Simulation summary

r2SCAN meta-GGA run on tetragonal spinel CuRh2O4 finished: ideal strength under tension parallel to c = 1.60 GPa